Calculated properties

We ran rev-vdW-DF2 on TiO$_2$ (titanium dioxide) (#59) and found that its total magnetic moment per formula unit is 0.00 μB. When Ca$_3$AuSb (#11) is calculated with r2SCAN+rVV10, the total magnetic moment per formula unit is 0.33 μB. When YPd6In (P4/mmm) is calculated with DFT (PBE), the total magnetic moment per formula unit is 0.00 μB. We ran DFT (PBE) on Y$_2$Ni$_3$P$_5$ (#72) and found that its total magnetic moment per formula unit is 0.00 μB. We ran hybrid DFT (HSE06) on La$_4$MgTi$_3$O$_{12}$ (#2) and found that its total magnetic moment per formula unit is 0.00 μB. We ran DFT (PBEsol) on DyPtBi (#216) (remark: other calculations of this phase find no net moment) and found that its total magnetic moment per formula unit is 4.84 μB. We ran r2SCAN+rVV10 on Cs$_2$YbI$_2$Cl$_2$ (#139) and found that its total magnetic moment per formula unit is 0.00 μB. When Be(NO3)2 (I-42d) is calculated with optB86b-vdW, the total magnetic moment per formula unit is 0.00 μB.